Compound	Space group	Case	Functional	S (undoped, T = 900 K) [uV/K]
Ca2CdSb2	Pnma	temperature: 900, bands: hse06	Boltzmann transport at a constant relaxation time (r²SCAN's bands fitted to HSE06's, with spin-orbit coupling)	-38